Simulation summary

- SbIn3Se6 (P21/m): DFT (r2SCAN) unit cell volume 558.4 Å³, number of formula units Z 2